DFT results

HSE06 gives the (010) surface of MgCd2S3 (Cmc21) (7.1 Å film) a VBM depth below vacuum of 6.77 eV. r²SCAN+U gives NiGaAlO4 (Imma) an energy above the convex hull of 0.0 meV per atom and a crystallographic density Dx of 5.39 g/cm3. r²SCAN gives Au₂Ga₂P₂SbAs (P2, No. 3) a lowest zone-center optical phonon frequency (negative if imaginary) of 44.77 cm^-1. LDA gives C₄H₁₀N₂S₄ (P2₁/c, No. 14) (shear strain of +4.5% between the [010] and [001] directions) a directionally averaged hole effective mass (harmonic mean) of 1.321 m₀. r²SCAN+SOC gives LiNiPt₂ (Cmmm, No. 65) a magnetocrystalline anisotropy constant of 1.76 MJ/m³ and an E_MCA of 0.57 meV per magnetic atom. r²SCAN+rVV10 predicts that a film of monoclinic Y₂SiO₅(201̄) on tetragonal CuGaS₂(110) has an ideal work of separation (W_sep) of 0.807 J/m2, a minimum atom–atom distance between film and substrate of 1.83 angstrom and an interfacial dipole shift of -1.49 eV. r²SCAN gives HfFeIrSn (F4̄3m, No. 216) a largest sphere-integrated spin magnetic moment of 2.18 Bohr magnetons. r²SCAN predicts that Mg on Zn's site next to Sn on Zn's site in wurtzite ZnO (P63mc) (remark: at or just beyond a band edge in HSE06) has a (1+/0) level relative to the valence band maximum of 1.55 eV. r²SCAN gives Sr₂Ag₂TeSF₂ (P4mm, No. 99) an unsigned quadrupole coupling constant (QCC) of S of 2.32 MHz, a highest ν_NQR(S) of 1.16 MHz, a fluorine electric field gradient (Vzz) of 0.34 ×10²¹ V/m² and an electric field gradient asymmetry η at the fluorine nucleus of 0.79. MACE-MPA-0 (machine-learned potential) predicts that Ca2MgSnN (P4/mmm) (remark: without LO-TO splitting) has a top zone-centre optical mode of 545 cm^-1. r²SCAN+rVV10 predicts that a film of body-centered cubic Mo(110) on Cu3Au-type HfIr₃(110) has an ideal work of separation (W_sep) of 5.67 J/m2, a minimum atom–atom distance between film and substrate of 2.51 angstrom and a contact potential difference (CPD) of -0.142 eV. r²SCAN predicts that AuInGa₃ (P2₁/m, No. 11) has a total DOS at the Fermi energy calculated with SOC of 0.35 per eV per atom. HSE06+BSE gives CsCN (Cc, No. 9) (under 0.5 GPa) a binding energy of the lowest zero-momentum exciton of 2.434 eV, an energy of the first bright exciton of 4.114 eV and a RI at 589 nm (incl. excitons) of 1.615. rev-vdW-DF2 predicts that Sn₃O₄ (P2₁/c, No. 14) (-1.5% equibiaxial strain in (100)) has a calculated minimum vertical band gap of 2.227 eV. the Boltzmann equation for a metal (on r²SCAN's electron-phonon coupling, with PBEsol's spin-orbit correction) gives C14 Laves phase YRe₂ an electron MFP at room temperature (r²SCAN, incl. SOC correction if any) of 3.4 nm, a resistivity due to phonon scattering at room temperature, calculated with the r2SCAN functional and any correction for spin-orbit interaction of 52.85 μΩ cm, a r2SCAN square-wire resistivity ρ (w = 8 nm, T = 300 K, any SOC correction included) of 53.3 μΩ cm, a τ_Drude(300 K) of 6.96 fs, a resistivity anisotropy ρ_max/ρ_min (r2SCAN, with any spin-orbit correction) of 1.30 and a phonon-limited resistivity at room temperature along the most conductive direction (r2SCAN, with any spin-orbit correction) of 44.67 μΩ cm. r²SCAN+rVV10 predicts that monolayer MoSe2 on Nb2CS2 has an unrelaxed work of separation W_sep of 0.375 J/m2, an out-of-plane spacing between the 2D layer and the electrode of 3.15 angstrom, a contact work function of 5.79 eV and a shift of the vacuum level caused by the 2D overlayer of -0.306 eV. r²SCAN predicts that Al₂Se₃ (Imm2, No. 44) has a θD from elastic constants of 266.9 K. AMSET without the carriers' screening of phonons (r²SCAN's bands fitted to HSE06's, with spin-orbit coupling) predicts that TlAgCd₂Te₄ (Pmn2₁, No. 31) (temperature: 300, bands: hse06, carriers: electrons, doping: 19) has an AMSET electron drift mobility at room temperature of 1486 cm2/V·s, an AMSET electron mobility along the second-best axis at room temperature of 1494 cm2/V·s, a relative contribution of polar optical phonons to electron scattering in the pure crystal at room temperature of 97 %, a Fröhlich scattering rate for electrons in the pristine material at room temperature of 15.7 per ps, an AMSET-calculated mobility at room temperature for an electron concentration of 10¹⁹ cm⁻³ of 508 cm2/V·s and an electrical conductivity at an electron concentration of 10¹⁹ cm⁻³ and 300 K (AMSET) of 814 S/cm. r²SCAN gives a (101)-oriented surface of Ti₅GeSb₂ (I4/mcm, No. 140) (Ti termination above Sb) a workfunction of 3.88 eV. r²SCAN gives a substitutional Cl impurity at the O site in glassy O₇₁.₄₃Nb₂₈.₅₇ (site-to-site average) (remark: the same calculation in HSE06 failed its lab check; a learned potential made the glass) a (1+/0) level relative to the valence band maximum of 2.94 eV, a (0/1-) level relative to the valence band maximum of 3.08 eV and a (1+/1-) level relative to the valence band maximum of 3.01 eV. r²SCAN predicts that a (001)-oriented surface of ZrCu (Cm, No. 8) (Zr termination above Zr and 2 Cu) has a workfunction of 3.49 eV. r²SCAN gives La2Pd4CuZn3 (P-4m2) a shear modulus G of 20.3 GPa, an E-modulus of 57.1 GPa, a Poisson's ratio σ of 0.41, a crystallographic density Dx of 8.42 g/cm3, a bulk modulus B of 102 GPa and a universal anisotropy index (5G_V/GR + KV/KR − 6) of 0.21. r²SCAN gives a (100)-oriented surface of Li₂Ag₄P₆O₁₈·2H₂O (P1̄, No. 2) (AgO₂ termination above H, from the bulk band edges) a VBM depth below vacuum of 6.03 eV. PBEsol predicts that RbKS (F4̄3m, No. 216) has a lowest zone-center optical phonon frequency (negative if imaginary) of 104.3 cm^-1, a one-third of the trace of the high-frequency dielectric tensor of 3.220, a n_avg (long-wavelength limit, mean over directions) of 1.794 and an extraordinary minus ordinary refractive index of 0.000.